Pt3Mg (Cmmm) by HSE => lowest zone-center optical phonon frequency (negative if imaginary) 79.93 1/cm
TaW$_5$ (Cmmm) by HSE => lowest zone-center optical phonon frequency (negative if imaginary) 156.4 1/cm
NbWSSe$_3$ (P3m1), under 4 GPa pressure by r2SCAN+D3(BJ) => lowest zone-center optical phonon frequency (negative if imaginary) 31.61 1/cm
stannite-type Ag2ZnGeS4 by rev-vdW-DF2 (remark: doubtful: the pseudopotential, basis or grid may have caused an error) => lowest zone-center optical phonon frequency (negative if imaginary) -54.77 1/cm
Pb3Zn3S2Se4 (P-3m1) by SevenNet-l3i5 (machine-learned potential) => lowest zone-center optical phonon frequency (negative if imaginary) -92.66 1/cm
Sc$_2$HfN (Immm), under biaxial strain of -2.4% in the (001) plane by r²SCAN => lowest zone-center optical phonon frequency (negative if imaginary) 159.5 1/cm
ScRuRhGa (F-43m) by GGA-PBEsol => lowest zone-center optical phonon frequency (negative if imaginary) 170.1 1/cm
Pb4CdS5 (R-3m) by r²SCAN => lowest zone-center optical phonon frequency (negative if imaginary) 31.97 1/cm
barium aluminum tantalate (Fm$\bar{3}$m) by GGA-PBEsol => lowest zone-center optical phonon frequency (negative if imaginary) 135.2 1/cm, average electronic part of the relative permittivity 4.716, static refractive index n(0) averaged over directions 2.172, extraordinary minus ordinary refractive index 0.000
CaCdAl$_4$ (F$\bar{4}$3m) by PET-OMAD-S (machine-learned potential) => lowest zone-center optical phonon frequency (negative if imaginary) 63.41 1/cm
Cd3Ag (Cmmm) by r²SCAN => lowest zone-center optical phonon frequency (negative if imaginary) 53.79 1/cm
TiNbMoAl (P4mm) by r²SCAN => lowest zone-center optical phonon frequency (negative if imaginary) 156.8 1/cm
Ti$_3$Mn$_2$Fe (P4/mmm), under biaxial strain of -1.5% in the (001) plane by GGA-PBEsol => lowest zone-center optical phonon frequency (negative if imaginary) 110.5 1/cm
H$_4$SnNCl$_3$ (R3), under 3 GPa pressure by LDA => lowest zone-center optical phonon frequency (negative if imaginary) 52.95 1/cm
Cu$_3$AsSe$_4$ (I$\bar{4}$2m), uniaxially strained by -0.8% along [001] by PET-OMAD-S (machine-learned potential) => lowest zone-center optical phonon frequency (negative if imaginary) 56.85 1/cm
Ba$_2$AgCuBi$_2$ (P$\bar{6}$m2) by GGA-PBEsol => lowest zone-center optical phonon frequency (negative if imaginary) 37.02 1/cm
CrAu$_3$ (Pm$\bar{3}$m) by SevenNet-l3i5 (machine-learned potential) => lowest zone-center optical phonon frequency (negative if imaginary) 53.18 1/cm
Y$_2$Sc$_3$N$_5$ (R3m) by MACE-MPA-0 (machine-learned potential) => lowest zone-center optical phonon frequency (negative if imaginary) 49.51 1/cm
HgGaBr$_4$ (P$\bar{1}$), under 6 GPa pressure by HSE06+D3(BJ) => lowest zone-center optical phonon frequency (negative if imaginary) 24.49 1/cm
In4AlPAs4 (Imm2) by HSEsol => lowest zone-center optical phonon frequency (negative if imaginary) 48.38 1/cm
Ca2Pd2CoNiP4 (C222) by PET-OMat-S (machine-learned potential) => lowest zone-center optical phonon frequency (negative if imaginary) 91.94 1/cm
Cd3ZnSe3Te (Cm), +1.5% uniaxial strain along [100] by Stillinger-Weber (force field) => lowest zone-center optical phonon frequency (negative if imaginary) 65.34 1/cm
ordered CuGaSe$_{1.5}$Te$_{0.5}$ (C2), +1.2% [100]/[010] shear strain by r²SCAN => lowest zone-center optical phonon frequency (negative if imaginary) 63.07 1/cm
YAl2Ge2 (P-3m1) by HSE => lowest zone-center optical phonon frequency (negative if imaginary) 115.3 1/cm